## Au3CuPd4 [I4/mmm]
r2SCAN results
unscreened plasma energy of the conduction electrons: 6.05 eV
lowest of the three principal unscreened plasma energies: 5.83 eV
quasi-static Q_LSPR (−ε_1/ε_2) at 633 nm: 0.52
solar absorptivity of the opaque material: 33 %
daylight transmittance of a 10 nm film: 29 %
hyperbolic bandwidth: 0.00 eV

## IrMgCa4 [C2/c]
r2SCAN results
unscreened plasma energy of the conduction electrons: 3.04 eV
lowest of the three principal unscreened plasma energies: 2.91 eV
energy of the lowest-lying plasmon: 9.16 eV
quasi-static Q_LSPR (−ε_1/ε_2) at 633 nm: 0.99
solar absorptivity of the opaque material: 35 %
daylight transmittance of a 10 nm film: 51 %

## Bi2PtBa [Cmcm]
r2SCAN+rVV10 results
unscreened plasma energy of the conduction electrons: 3.63 eV
lowest of the three principal unscreened plasma energies: 2.31 eV
energy of the lowest-lying plasmon: 10.75 eV
quasi-static Q_LSPR (−ε_1/ε_2) at 633 nm: 0.01
solar absorptivity of the opaque material: 46 %
daylight transmittance of a 10 nm film: 33 %

## Bi4PtRhBa2 [Amm2]
r2SCAN+rVV10 results
unscreened plasma energy of the conduction electrons: 3.15 eV
lowest of the three principal unscreened plasma energies: 2.04 eV
energy of the lowest-lying plasmon: 11.40 eV
quasi-static Q_LSPR (−ε_1/ε_2) at 633 nm: 0.07
solar absorptivity of the opaque material: 47 %
daylight transmittance of a 10 nm film: 34 %

## Ga2InAu4Ca [R-3m]
r2SCAN results
unscreened plasma energy of the conduction electrons: 5.95 eV
lowest of the three principal unscreened plasma energies: 3.78 eV
energy of the lowest-lying plasmon: 11.99 eV
quasi-static Q_LSPR (−ε_1/ε_2) at 633 nm: 0.81
solar absorptivity of the opaque material: 26 %
daylight transmittance of a 10 nm film: 22 %

## Bi4PdNi2 [C2/m]
r2SCAN results
unscreened plasma energy of the conduction electrons: 4.64 eV
lowest of the three principal unscreened plasma energies: 3.32 eV
energy of the lowest-lying plasmon: 15.46 eV
quasi-static Q_LSPR (−ε_1/ε_2) at 633 nm: 0.45
solar absorptivity of the opaque material: 33 %
daylight transmittance of a 10 nm film: 23 %

## LaCaSb4 [Cmmm]
r2SCAN+rVV10 results
unscreened plasma energy of the conduction electrons: 5.65 eV
lowest of the three principal unscreened plasma energies: 1.40 eV
energy of the lowest-lying plasmon: 12.57 eV
quasi-static Q_LSPR (−ε_1/ε_2) at 633 nm: 0.37
solar absorptivity of the opaque material: 39 %

## IrScSb [F-43m]
r2SCAN results
unscreened plasma energy of the conduction electrons: 4.44 eV
energy of the lowest-lying plasmon: 1.42 eV
width Δ(ħω) of the transparency band above the plasmon: 0.00 eV
solar absorptivity of the opaque material: 56 %
daylight transmittance of a 10 nm film: 48 %
interband ε_2 averaged over 800–2500 nm: 8.2

## rock-salt ScBi [Fm-3m]
r2SCAN+rVV10 results
unscreened plasma energy of the conduction electrons: 2.57 eV
energy of the lowest-lying plasmon: 15.37 eV
solar absorptivity of the opaque material: 53 %
daylight transmittance of a 10 nm film: 25 %
interband ε_2 averaged over 800–2500 nm: 13

## ZnAu7Sr2 [P-4m2]
r2SCAN results
unscreened plasma energy of the conduction electrons: 4.44 eV
lowest of the three principal unscreened plasma energies: 4.08 eV
energy of the lowest-lying plasmon: 7.22 eV
quasi-static Q_LSPR (−ε_1/ε_2) at 633 nm: 1.0
solar absorptivity of the opaque material: 34 %
daylight transmittance of a 10 nm film: 47 %

## CuPt9Ta2 [P4/mmm]
r2SCAN results
unscreened plasma energy of the conduction electrons: 2.90 eV
solar absorptivity of the opaque material: 39 %
daylight transmittance of a 10 nm film: 11 %
hyperbolic bandwidth: 0.00 eV
interband ε_2 averaged over 800–2500 nm: 38

## AgNi2Ti2 [P4/mbm]
r2SCAN results
unscreened plasma energy of the conduction electrons: 3.35 eV
lowest of the three principal unscreened plasma energies: 3.06 eV
energy of the lowest-lying plasmon: 11.65 eV
solar absorptivity of the opaque material: 44 %
daylight transmittance of a 10 nm film: 19 %
hyperbolic bandwidth: 0.00 eV

## CaRu2Zn2B [P4/mmm]
r2SCAN results
unscreened plasma energy of the conduction electrons: 3.21 eV
lowest of the three principal unscreened plasma energies: 3.00 eV
energy of the lowest-lying plasmon: 5.29 eV
solar absorptivity of the opaque material: 50 %
daylight transmittance of a 10 nm film: 34 %
hyperbolic bandwidth: 0.00 eV

## Ir3Ga7 [Im-3m]
r2SCAN results
unscreened plasma energy of the conduction electrons: 3.42 eV
energy of the lowest-lying plasmon: 16.92 eV
solar absorptivity of the opaque material: 46 %
daylight transmittance of a 10 nm film: 50 %
interband ε_2 averaged over 800–2500 nm: 39

## In2ZnPt2 [P-3m1]
r2SCAN results
unscreened plasma energy of the conduction electrons: 6.38 eV
lowest of the three principal unscreened plasma energies: 5.70 eV
energy of the lowest-lying plasmon: 12.62 eV
solar absorptivity of the opaque material: 39 %
daylight transmittance of a 10 nm film: 30 %
hyperbolic bandwidth: 0.00 eV

## GaNi5B2 [Immm]
r2SCAN results
unscreened plasma energy of the conduction electrons: 4.30 eV
lowest of the three principal unscreened plasma energies: 3.47 eV
energy of the lowest-lying plasmon: 19.83 eV
quasi-static Q_LSPR (−ε_1/ε_2) at 633 nm: 0.39
solar absorptivity of the opaque material: 38 %
daylight transmittance of a 10 nm film: 28 %

## InCu [C2/m]
r2SCAN results
unscreened plasma energy of the conduction electrons: 6.67 eV
lowest of the three principal unscreened plasma energies: 6.08 eV
energy of the lowest-lying plasmon: 12.48 eV
quasi-static Q_LSPR (−ε_1/ε_2) at 633 nm: 0.50
solar absorptivity of the opaque material: 26 %
daylight transmittance of a 10 nm film: 13 %

## Y2AgHg [Fm-3m]
r2SCAN results
unscreened plasma energy of the conduction electrons: 4.34 eV
energy of the lowest-lying plasmon: 4.95 eV
width Δ(ħω) of the transparency band above the plasmon: 0.00 eV
solar absorptivity of the opaque material: 47 %
daylight transmittance of a 10 nm film: 39 %
interband ε_2 averaged over 800–2500 nm: 22

## Li3Ba2MgBi4 [P-4m2]
r2SCAN+rVV10 results
unscreened plasma energy of the conduction electrons: 4.46 eV
lowest of the three principal unscreened plasma energies: 0.13 eV
energy of the lowest-lying plasmon: 11.09 eV
solar absorptivity of the opaque material: 54 %
daylight transmittance of a 10 nm film: 49 %
hyperbolic bandwidth: 1.16 eV

## GaPd3Sc4 [R-3m]
r2SCAN results
unscreened plasma energy of the conduction electrons: 4.49 eV
lowest of the three principal unscreened plasma energies: 3.99 eV
energy of the lowest-lying plasmon: 12.66 eV
quasi-static Q_LSPR (−ε_1/ε_2) at 633 nm: 0.39
solar absorptivity of the opaque material: 41 %
daylight transmittance of a 10 nm film: 51 %

## Mo2TiC2 [C2/c]
r2SCAN results
unscreened plasma energy of the conduction electrons: 3.75 eV
lowest of the three principal unscreened plasma energies: 3.39 eV
solar absorptivity of the opaque material: 42 %
daylight transmittance of a 10 nm film: 20 %
interband ε_2 averaged over 800–2500 nm: 42

## Zn2PdCaGe [Imm2]
r2SCAN results
unscreened plasma energy of the conduction electrons: 5.59 eV
lowest of the three principal unscreened plasma energies: 5.14 eV
energy of the lowest-lying plasmon: 13.08 eV
quasi-static Q_LSPR (−ε_1/ε_2) at 633 nm: 0.62
solar absorptivity of the opaque material: 36 %
daylight transmittance of a 10 nm film: 36 %

## Zr5Sb [Cmmm]
r2SCAN results
unscreened plasma energy of the conduction electrons: 2.99 eV
lowest of the three principal unscreened plasma energies: 2.71 eV
energy of the lowest-lying plasmon: 16.57 eV
solar absorptivity of the opaque material: 40 %
daylight transmittance of a 10 nm film: 22 %
hyperbolic bandwidth: 0.00 eV

## Pt3Cu5 [Cmmm]
r2SCAN results
unscreened plasma energy of the conduction electrons: 5.99 eV
lowest of the three principal unscreened plasma energies: 5.70 eV
quasi-static Q_LSPR (−ε_1/ε_2) at 633 nm: 0.41
solar absorptivity of the opaque material: 32 %
daylight transmittance of a 10 nm film: 24 %
hyperbolic bandwidth: 0.00 eV